According to PBEsol+DMFT, Y3Ru2In (space group P4/mmm) has an electronic heat capacity coefficient γ of 8.874 mJ/(mol K²). According to PBEsol+DMFT, Y₄FeRuCo₂ (space group Pm, No. 6) ((010) plane strained biaxially by +1.5%) has an electronic heat capacity coefficient γ of 53.528 mJ/(mol K²). At the PBEsol+DMFT level, TiW (space group Cmme, No. 67) shows an electronic heat capacity coefficient γ of 6.946 mJ/(mol K²). According to PBEsol+DMFT, Co9Se8 (space group Fm-3m) has an electronic heat capacity coefficient γ of 28.14 mJ/(mol K²). At the PBEsol+DMFT level, Ba₂CuO₃ (space group Immm, No. 71) ((001) plane strained biaxially by -0.75%) shows an electronic heat capacity coefficient γ of 2.022 mJ/(mol K²). At the PBEsol+DMFT level, La₄Co₂Zn₃ (space group P2/m, No. 10) shows an electronic heat capacity coefficient γ of 20.007 mJ/(mol K²). At the PBEsol+DMFT level, CuAl2-type iron digermanide (FeGe2) shows an electronic heat capacity coefficient γ of 26.016 mJ/(mol K²). At the PBEsol+DMFT level, FeCSi (space group C2/m, No. 12) (cell parameters taken from FeBSi) shows an electronic heat capacity coefficient γ of 8.643 mJ/(mol K²). According to PBEsol+DMFT, Ni5Cu (space group P-6m2) has an electronic heat capacity coefficient γ of 128.34 mJ/(mol K²). At the PBEsol+DMFT level, FeNi₇B₄ (space group Cmm2, No. 35) shows an electronic heat capacity coefficient γ of 37.13 mJ/(mol K²). At the PBEsol+DMFT level, VGa3 (space group I4/mmm) shows an electronic heat capacity coefficient γ of 3.680 mJ/(mol K²). At the PBEsol+DMFT level, Ru3Al2Si (space group Cmmm) shows an electronic heat capacity coefficient γ of 9.252 mJ/(mol K²). According to PBEsol+DMFT, NbCdCl₄ (space group C2/m, No. 12) has an electronic heat capacity coefficient γ of 4.842 mJ/(mol K²). According to PBEsol+DMFT, a (001)-cut slab of trinickel phosphide (Ni3P) (slab thickness of about 10 Å) has an electronic heat capacity coefficient γ of 6.916 mJ/(mol K²). According to PBEsol+DMFT, Ti₃Pd₂PtIn₃ (space group P6̄2m, No. 189) has an electronic heat capacity coefficient γ of 33.597 mJ/(mol K²). At the PBEsol+DMFT level, the (11-20) surface of Co2AgAl (space group P-6m2) (4.0 Å film) shows an electronic heat capacity coefficient γ of 84.48 mJ/(mol K²).